Computed values

Formula, Symmetry, Method, Result
Hf₂Rh₅PtB, #123, DFT (r2SCAN), cell volume V 129.2 Å³; number of formula units Z 1
Cs₄Hf₃Se₁₄, #15, r²SCAN+rVV10, volume of the unit cell 2662 Å³; number of atoms in the cell 84
Pd₆Ag₂B, #225, DFT (PBEsol), conventional cell volume 516.1 Å³; number of atoms in the cell 36
PdCd₂Ga, #69, DFT (r2SCAN), cell volume (32 atoms) 576.6 Å³